Computed values

We ran r2SCAN+rVV10 on magnesium phosphide (110) on InGaAs2 (112) [zincblende (110)] and found that its work of separation is 1.53 J/m², its shortest distance across is 2.37 Å and its interface dipole is -0.662 eV.
When La4SbTeSe2 in Imma is calculated with r2SCAN+rVV10, the plasma frequency is 2.94 eV, the rms Fermi velocity is 4.55 ×10⁵ m/s, the resistivity times mean free path is 27.9 ×10⁻¹⁶ Ω m², the lowest plasma frequency is 2.75 eV, the highest plasma frequency is 3.17 eV and the resistivity times mean free path along best axis is 24.0 ×10⁻¹⁶ Ω m².
When Fe_{Si} in a-O63.64La18.18Si18.18 (mean over sites, Fermi level at the valence band's top, against bcc Fe and Si) is calculated with r2SCAN meta-GGA (remark: the same calculation in HSE06 failed its lab check; a learned potential made the glass), the formation energy (charge 0) is 5.55 eV, the formation energy (charge -1) is 6.90 eV, the formation energy (charge -2) is 10.18 eV and the formation energy (charge -3) is 14.55 eV.
When MoTl3Li2F9 in P-3m1 is calculated with r2SCAN+U, the hole mass (in the ab plane) is 5.4 m_e and the hole mass (along c) is 12 m_e.
We ran r2SCAN meta-GGA on Cr3Mg2YS8 in R-3m and found that its Neel temperature is 60 K, its mean field temperature is 127 K, its Curie Weiss temperature is 110 K, its magnon bandwidth is 38 meV and its fastest magnon speed is 1.5 km/s.
When Li_{i} in orthorhombic-I zirconia is calculated with r2SCAN with HSE06 band edges (remark: further charges may be stable), the zero phonon line (hole capture at charge 0) is 4.91 eV, the relaxation energy (hole capture at charge 0) is 0.71 eV, the mean phonon energy (hole capture at charge 0) is 70 meV, the lower bound on the Huang Rhys factor (hole capture at charge 0) is 10.2, the classical barrier to nonradiative capture (hole capture at charge 0) is 6.16 eV and the emission peak if radiative (hole capture at charge 0) is 4.20 eV.
We ran r2SCAN+rVV10 on C14H16N4O4Sn in P-1 and found that its volume is 9.7 Å³/atom.
We ran HSE06 hybrid DFT on CaCu2GaS4 in I-42m and found that its theoretical band gap is 0.00 eV.
We ran r2SCAN with HSE06 band edges on v_{Ge} in Cu2BaGeS4 in P3_121 (in the growth that favours it most) and found that its formation energy with Fermi level in mid gap is 2.43 eV.
When hole transport in Ba5SeS4 in Immm is calculated with r2SCAN + SOC, the Seebeck coefficient at 600 K (doping 1e+18 per cm³) is 713 μV/K, the Seebeck coefficient at 600 K (doping 1e+19 per cm³) is 515 μV/K, the Seebeck coefficient at 600 K (doping 1e+20 per cm³) is 319 μV/K and the Seebeck coefficient at 600 K (doping 1e+21 per cm³) is 138 μV/K.
When a (100)-oriented surface of AlGaSrSe4 in P4/nbm (15.3 Å film) is calculated with DFT (PBEsol), the surface ionization energy is 6.04 eV.
When Ni2K3SbO6 in C2/m is calculated with r2SCAN+U, the sizes of spin moments (with spin-orbit coupling, Ni) is 1.70 μB.
When a (121)-oriented surface of Ga2Mg5La in Immm is calculated with r2SCAN meta-GGA, the work function is 3.74 eV.
We ran HSE06 + SOC on hole transport in TiAg3Y3S8 in R-3m and found that its Seebeck coefficient at 600 K (doping 1e+18 per cm³) is 683 μV/K, its Seebeck coefficient at 600 K (doping 1e+19 per cm³) is 485 μV/K, its Seebeck coefficient at 600 K (doping 1e+20 per cm³) is 287 μV/K and its Seebeck coefficient at 600 K (doping 1e+21 per cm³) is 108 μV/K.
We ran DFT (PBEsol) on Sn3In3Cd2O12 in R3 and found that its density is 7.16 g/cm³, its energy above competing phases is 36 meV/atom and its states at Fermi level is 0.05 per eV per atom.
When SnRh2Ba in Pmmn is calculated with r2SCAN meta-GGA, the wavelength (dip in reflectance) is 520 nm and the reflectance (dip in reflectance) is 47 %.
When BiCdSb in P-1 is calculated with r2SCAN+rVV10, the interband ε2 (0.5 eV) is 36, the interband ε2 (0.75 eV) is 49, the interband ε2 (1 eV) is 41, the interband ε2 (1.25 eV) is 37, the interband ε2 (1.5 eV) is 36 and the interband ε2 (2 eV) is 31.
We ran r2SCAN+SOC on MoTa2N3 in R32 (-1% uniaxial strain along [0001]) and found that its theoretical band gap is 0.00 eV.
When Al3CuRu2 in P3m1 is calculated with HSE06 hybrid DFT, the energy of formation is -0.17 eV/atom.
When ZnPd4Mg3 in I4/mmm is calculated with r2SCAN meta-GGA (remark: elastically unstable), the density is 7.72 g/cm³.
When Sn3CuBa in I4mm is calculated with r2SCAN meta-GGA, the quadrupole coupling size (Cu) is 3.93 MHz and the highest NQR line (Cu) is 1.96 MHz.
We ran r2SCAN meta-GGA on a (100)-oriented surface of Zn2SnCdTe4 in C2/m (13.7 Å film) and found that its density of states within about 0.2 eV of the Fermi level is 0.148 states/eV per atom.
When Sc4FePt3 in P4/mmm is calculated with r2SCAN meta-GGA, the interband ε2 (0.5 eV) is 25, the interband ε2 (0.75 eV) is 16, the interband ε2 (1 eV) is 21, the interband ε2 (1.25 eV) is 22, the interband ε2 (1.5 eV) is 16 and the interband ε2 (2 eV) is 11.
We ran r2SCAN meta-GGA on CaSeO4 in I41/amd and found that its distance to the next valence band is 0.01 eV.
When Nb2BN in Cmcm is calculated with r2SCAN meta-GGA, the elastic constant (C44) is 164 GPa, the elastic constant (C55) is 268 GPa and the elastic constant (C66) is 167 GPa.
We ran r2SCAN+rVV10 on HgK2Cs2As2 in R-3m and found that its field gradient's asymmetry (Cs) is 0.00, its field gradient Vzz (K) is 2.86 ×10²¹ V/m² and its field gradient's asymmetry (K) is 0.00.
We ran r2SCAN + SOC on NiBaC2 in Amm2 (remark: The undoped crystal's own electrons and holes change the coefficient by 10 μV/K or more up to 10¹⁸ per cm³ at 300 K, up to 10²⁰ at 600 K and up to 10²⁰ at 900 K, and the second set's often at heavier doping and lower temperature too. Those values, of which some even have their sign reversed, hang on the gap, and on giving electrons and holes the same relaxation time. r2SCAN usually makes a gap too narrow. HSE06 gives these bands a gap of 0.77 eV) and found that its undoped Seebeck coefficient (a, 300 K) is -450 μV/K, its undoped Seebeck coefficient (a, 600 K) is -355 μV/K, its undoped Seebeck coefficient (a, 900 K) is -327 μV/K, its undoped Seebeck coefficient (b, 300 K) is -298 μV/K, its undoped Seebeck coefficient (b, 600 K) is -215 μV/K and its undoped Seebeck coefficient (b, 900 K) is -164 μV/K.
When ZnNi3Co in P2_1/m is calculated with r2SCAN meta-GGA, the electrons per atom (filled shells, Co 3d) is 7.7, the band centre from the Fermi level (filled shells, Co 3d) is -2.85 eV, the electrons per atom (filled shells, Ni 3d) is 8.9, the band centre from the Fermi level (filled shells, Ni 3d) is -2.04 eV, the electrons per atom (filled shells, Zn 3d) is 10 and the band centre from the Fermi level (filled shells, Zn 3d) is -7.42 eV.
We ran r2SCAN meta-GGA on Pb2V2O11Se2 in P-1 and found that its theoretical least direct gap is 2.70 eV.
When NiDyC2 in Amm2 is calculated with r2SCAN meta-GGA, the nearest neighbours (C–C) is 1.37 Å, the nearest neighbours (Ni–C) is 1.93 Å and the nearest neighbours (Dy–C) is 2.63 Å.
We ran r2SCAN meta-GGA on RbZn2(BO3)Cl2 in R32 and found that its volume is 21.7 Å³/atom.
We ran r2SCAN meta-GGA on ZnCeAsO in P4/nmm and found that its magnetisation is 0.16 T and its spin polarisation at Fermi level is 90 %.